Simulation summary

CaAlAsO (space group P63mc)
functional: SevenNet-l3i5 (machine-learned potential)
volume of the unit cell: 152.2 Å³
number of atoms in the cell: 8
volume per atom: 19.03 Å³

Zn2GaPN4 (space group I-4)
functional: r²SCAN
unit cell volume (16 atoms): 169.7 Å³

NaLi<sub>3</sub>C<sub>2</sub>O<sub>6</sub> (space group C2/m)
functional: r²SCAN
conventional cell volume: 242.7 Å³
number of formula units Z: 2

BaSr<sub>2</sub>PbO (space group P4/mmm)
functional: GGA-PBE
unit-cell volume: 150.2 Å³
number of atoms in the cell: 5
volume per atom: 30.03 Å³

ScNiBi<sub>2</sub> (space group P4/nmm)
functional: GGA-PBEsol
unit cell volume: 172.9 Å³
number of formula units Z: 2
volume per atom: 21.61 Å³

Ba<sub>2</sub>GeS<sub>4</sub> (space group Ama2)
functional: GGA-PBEsol
unit cell volume (Z = 4): 784.4 Å³

Sr<sub>2</sub>ZnBi<sub>2</sub> (space group Ibam)
functional: GGA-PBE
unit cell volume (20 atoms): 688.3 Å³

TiWFe<sub>3</sub>Be (space group P6<sub>3</sub>mc)
functional: GGA-PBEsol
unit-cell volume (Z = 2): 138.4 Å³

LiZnPO<sub>4</sub> (space group I-4)
functional: GGA-PBEsol
unit cell volume: 165.7 Å³
number of atoms in the cell: 14

NaBi<sub>12</sub>AlTe<sub>21</sub> (space group P3)
functional: r²SCAN+rVV10
unit cell volume (35 atoms): 1221 Å³

TaWRu<sub>6</sub> (space group P4/mmm)
functional: r²SCAN
volume of the conventional unit cell (Z = 1): 115.0 Å³

SnTiO<sub>4</sub> (space group P6<sub>3</sub>)
functional: GGA-PBEsol
unit-cell volume (Z = 2): 297.6 Å³

Cs<sub>2</sub>CuTaSe<sub>4</sub> (space group Fddd)
functional: r²SCAN+rVV10
conventional cell volume: 2109 Å³
number of atoms in the cell: 64
volume per atom: 32.96 Å³

VW4Mo3 (space group Immm)
functional: r²SCAN
unit-cell volume (16 atoms): 247.4 Å³

Ti<sub>3</sub>IrRhIn<sub>3</sub> (space group P-6)
functional: PET-MAD-S 1.6 (machine-learned potential)
unit cell volume: 141.1 Å³
number of atoms in the cell: 8

PbSi3 (space group P3m1)
functional: r²SCAN
conventional cell volume: 97.73 Å³
number of atoms in the cell: 4

Fe<sub>2</sub>O<sub>3</sub> (space group Cm)
functional: r²SCAN+U
unit cell volume: 446.0 Å³
number of formula units Z: 8

Cd<sub>4</sub>S<sub>3</sub>Se (space group Pm)
functional: CHGNet 0.3.0+D3(BJ) (machine-learned potential)
unit cell volume: 209.1 Å³
number of formula units Z: 1

InAl3B2N6 (space group P3m1)
functional: PET-MAD-S 1.6 (machine-learned potential)
unit cell volume (12 atoms): 117.1 Å³

La<sub>3</sub>Ir<sub>9</sub>Ge<sub>4</sub>Si<sub>2</sub> (space group P-62m)
functional: r²SCAN
volume of the unit cell: 313.4 Å³
number of formula units Z: 1

GaAlSbAs (space group Pm)
functional: PBE+D3(BJ)
unit cell volume: 207.9 Å³
number of atoms in the cell: 8

ScInN2 (space group R-3m)
functional: LDA
conventional cell volume (hexagonal axes): 139.5 Å³
number of formula units Z: 3
volume per atom: 11.62 Å³

PbTi2ZrO6 (space group P4/mmm)
functional: SevenNet-0 (machine-learned potential)
unit-cell volume: 120.2 Å³
number of formula units Z: 1
volume per atom: 12.02 Å³

TiCo<sub>2</sub>Hg (space group Fm-3m)
functional: r²SCAN
remark: doubtful: the run may have ended in a false, metastable or unconverged electronic or spin state
unit cell volume (16 atoms): 216.2 Å³

Sc<sub>3</sub>Fe<sub>7</sub>Al<sub>2</sub> (space group R-3m)
functional: r²SCAN
unit cell volume (hexagonal axes): 527.0 Å³
number of atoms in the cell: 36

YNbSe<sub>4</sub> (space group P-4m2)
functional: GGA-PBEsol
volume of the unit cell: 141.7 Å³
number of atoms in the cell: 6
volume per atom: 23.61 Å³

SrAgPb (space group P6<sub>3</sub>/mmc)
functional: r²SCAN
unit-cell volume (6 atoms): 172.5 Å³

RbAgTc<sub>2</sub>O<sub>8</sub> (space group C2/m)
functional: r²SCAN
unit cell volume (24 atoms): 403.2 Å³
volume per atom: 16.80 Å³

Sn<sub>4</sub>AsI<sub>3</sub>Br<sub>2</sub> (space group C2/m)
functional: PET-OMat-S (machine-learned potential)
unit cell volume (Z = 2): 758.1 Å³

Ba<sub>3</sub>TaTi<sub>2</sub>O<sub>9</sub> (space group P4/mmm)
functional: GGA-PBE
unit-cell volume: 201.7 Å³
number of atoms in the cell: 15
volume per atom: 13.45 Å³

Ti<sub>2</sub>PtNiSi<sub>2</sub> (space group Pmn2<sub>1</sub>)
functional: GGA-PBEsol
cell volume (Z = 2): 164.6 Å³

TiIrZnAl (space group F-43m)
functional: rVV10
cell volume (16 atoms): 237.2 Å³